Simulation summary

When GaPtIrTi (space group No. 119) is calculated with r²SCAN, the ε_2 at 0.5 eV excluding the intraband (Drude) term is 44, the ε_2 at 0.75 eV excluding the intraband (Drude) term is 32, the ε_2 at 1 eV excluding the intraband (Drude) term is 30, the ε_2 at 1.25 eV excluding the intraband (Drude) term is 32, the ε_2 at 1.5 eV excluding the intraband (Drude) term is 25 and the ε_2 at 2 eV excluding the intraband (Drude) term is 22.